Simulation summary

## Ni2FeGa in Fm-3m
DFT-r2SCAN results
highest magnetic moment on any atom: 3.09 Bohr magnetons
saturation magnetic polarisation Js: 0.94 T
absolute DOS spin polarization at EF: 61 %
ferromagnetic stabilization energy relative to the lowest competing magnetic order: 49 meV per magnetic atom
expt.: Ni2FeGa (orthorhombic martensite): saturation moment per atom = 0.792 μB (5 K)

## monoclinic Li₄CoTeO₆ in C2
r2SCAN+U results
remark: the magnetic order is undecided
highest magnetic moment on any atom: 2.60 Bohr magnetons
saturation magnetic polarisation Js: 0.31 T
ferromagnetic stabilization energy relative to the lowest competing magnetic order: 0.0 meV per magnetic atom

## triclinic Fe₃Ga₃Si₂ in P1̄
DFT-r2SCAN results
highest magnetic moment on any atom: 1.93 Bohr magnetons
saturation magnetic polarisation Js: 0.00 T
absolute DOS spin polarization at EF: 0.00 %
ferromagnetic stabilization energy relative to the lowest competing magnetic order: -30 meV per magnetic atom